Computed values

Formula & Space group & Theory & Result \\
\hline
ZrSnSe3Te & Cc & rev-vdW-DF2 & volume of the unit cell 680.2 Å³; number of atoms in the cell 24 \\
BiInCa & Cmcm, no. 63 & r²SCAN+rVV10 & unit cell volume 385.4 Å³; number of formula units Z 4; volume per atom 32.12 Å³ \\